Computed values

* Gd2SBr2 (#166): r2SCAN+rVV10 total magnetic moment per atom 0.00 μB per atom